When Mg2HgTe3 in Imm2 is calculated with r²SCAN+rVV10, the magnetic moment is 0.00 μB/formula unit.
We ran r²SCAN+rVV10 on Ir3AuBi8 in R-3 and found that its magnetic moment is 0.00 μB/formula unit.